Calculated properties

[PBEsol, harmonic] KInSnTe4 (space group I222), element: In: lowest optical phonon frequency at Γ (PBEsol, negative if imaginary) = 14 cm⁻¹, highest Γ-point phonon frequency without LO-TO splitting (PBEsol) = 200 cm⁻¹, minimum phonon wavenumber over wave vectors that double the unit cell (DFT-PBEsol, negative when imaginary) = 14 cm⁻¹, PBEsol minimum phonon frequency ω_min (negative if imaginary, otherwise set to 0) = 0 cm⁻¹, highest phonon frequency calculated with PBEsol = 204 cm⁻¹, PBEsol mean phonon frequency ⟨ω⟩ = 95 cm⁻¹